crystal & space group & system & functional & E$_{vac}$ − E$_{CBM}$ [eV] \\
\hline
IrSbS & Pca21 & (100) surface, ending in SbS over Ir, from the bulk band edges & r2SCAN meta-GGA & 4.29 \\
olivine-type Na$_{2}$ZnCl$_{4}$(110) surface & - & top layer 2 Cl, then ZnCl, from the bulk band edges & HSE06 hybrid DFT & 2.83 \\